Calculated properties

[r2SCAN+rVV10] non-crystalline silicon-carbon-nitrogen-hydrogen (20 at.% Si, 62 at.% C, 10 at.% N and 8 at.% H, 2.224 g/cc) (remark: a learned potential made the glass): Young's modulus = 178.321 GPa, mean coordination number = 3.308, mean bond length = 1.656 angstrom, ΔE_form = 0.207 eV/atom, pressure (p) = -2.175 GPa
[r2SCAN+rVV10] non-crystalline Si-N (35 at.% N, balance Si, 2.403 g/cc) (remark: a learned potential made the glass): Young's modulus = 145.792 GPa, mean coordination number = 3.597, mean bond length = 2.026 angstrom, ΔE_form = -0.473 eV/atom, pressure (p) = -4.273 GPa
[r2SCAN+rVV10] non-crystalline silicon-hydrogen (77 at.% Si and 23 at.% H, 2.268 g/cc) (remark: a learned potential made the glass): Young's modulus = 96.5 GPa, mean coordination number = 4.00, mean bond length = 2.328 angstrom, ΔE_form = 0.240 eV/atom, pressure (p) = 4.0 GPa
[r2SCAN+rVV10] non-crystalline silicon-hydrogen (89 at.% Si and 11 at.% H, 2.354 g/cc) (remark: a learned potential made the glass): Young's modulus = 109.437 GPa, mean bond length = 2.338 angstrom, ΔE_form = 0.266 eV/atom, pressure (p) = 3.296 GPa
[r2SCAN+rVV10] amorphous N38Si36B26 at 2.853 g/cm³ (remark: a learned potential made the glass): Young's modulus = 220.006 GPa, mean bond length = 1.789 angstrom, ΔE_form = -0.539 eV/atom, pressure (p) = 7.387 GPa
[r2SCAN+rVV10] non-crystalline silicon-carbon-hydrogen (59 at.% Si, 33 at.% C and 8 at.% H, 2.323 g/cc) (remark: a learned potential made the glass): Young's modulus = 145.149 GPa, mean bond length = 2.041 angstrom, ΔE_form = 0.245 eV/atom, pressure (p) = -4.264 GPa
[r2SCAN+rVV10] non-crystalline silicon-hydrogen (56 at.% Si and 44 at.% H, 1.927 g/cc) (remark: a learned potential made the glass): Young's modulus = 61.089 GPa, mean coordination number = 3.996, mean bond length = 2.327 angstrom, ΔE_form = 0.182 eV/atom, pressure (p) = 3.218 GPa
[r2SCAN+rVV10] non-crystalline Si0.55N0.38O0.07 (2.349 g/cc) (remark: a learned potential made the glass): Young's modulus = 138.568 GPa, mean coordination number = 3.387, mean bond length = 1.910 angstrom, ΔE_form = -0.846 eV/atom, pressure (p) = -6.229 GPa
[r2SCAN+rVV10] non-crystalline Te0.85Sb0.15: Young's modulus = 19.770 GPa, ΔE_form = 0.081 eV/atom